BaSnS3 (space group Pm-3m) by AM05 -> conventional cell volume 129.3 Å³, number of formula units Z 1